compound & space group & theory & result \\
\hline
BaMgCu2 & No. 166 & r²SCAN & principal component of the electric field gradient at the barium site -8.95 ×10²¹ V/m²; asymmetry parameter η of the Ba EFG tensor 0.00; magnitude of CQ(Ba) 51.1 MHz; highest Ba NQR frequency 25.5 MHz; principal component of the electric field gradient at the magnesium site 2.99 ×10²¹ V/m²; asymmetry parameter η of the Mg EFG tensor 0.00 \\
PbPaF7 & No. 11 & r2SCAN + spin-orbit coupling & spin-orbit-induced spin splitting in the valence band 0.00 meV; linear spin-splitting coefficient for holes 0.00 eV Å; SOC-induced conduction-band spin splitting 0.00 meV; CB spin-splitting coefficient α 0.00 eV Å \\